{"formula": "ScNi4Au", "sg": "F-43m, cubic", "xc": "DFT-PBEsol", "volume [A^3/atom]": 12.7}